Simulation summary

fcc Ni (110) with a triclinic HfZrO₄ (001) overlayer
functional: r²SCAN+rVV10
remark: an idealized interface; this method failed its lab check
inverse interface capacitance (electronic response only): 0.1 m²/F
interface contribution to EOT (frozen ions): 0.0 Å

hexagonal WC (101̄0) with an orthorhombic LaLuO₃ (100) overlayer
functional: r²SCAN+rVV10
remark: an idealized interface; this method failed its lab check
inverse interface capacitance (electronic response only): 0.5 m²/F
interface contribution to EOT (frozen ions): 0.2 Å

1L MoSe₂ with a hexagonal BN (0001) overlayer
functional: r²SCAN+rVV10
remark: an idealized interface; this method failed its lab check
inverse interface capacitance (electronic response only): 8.6 m²/F
interface contribution to EOT (frozen ions): 3.0 Å